{"compound": "SnSe5", "space_group": "C2/m", "system": "sheet, 1 layer", "method": "rVV10", "CBM depth below vacuum [eV]": 5.41}